{"compound": "CdInCrS4", "space_group": "Imma", "system": "neutral Cr vacancy", "method": "r2SCAN meta-GGA", "total magnetic moment difference (cell with one vacancy minus perfect cell) [Bohr magnetons]": 4}